* PtTa (P4/nmm): r²SCAN bulk modulus 249 GPa
* CSn2Y4 (I4/mmm): r²SCAN bulk modulus 72 GPa
* CdPb3SSeTe2 (Cm): LDA bulk modulus 36 GPa
* AlPt2Si2 (C2/m): MACE-MPA-0 (machine-learned potential) bulk modulus 166 GPa
* TiMnAl2 (P4/mmm): PET-OMat-S (machine-learned potential) bulk modulus 117 GPa
* Ru2Si2Y (I4/mmm), spin-paired calculation: r²SCAN bulk modulus 160 GPa
* Co2Hf2Zr3 (C2/m): r²SCAN bulk modulus 110 GPa
* C2Nb4PSi (P-6m2): GGA-PBEsol bulk modulus 230 GPa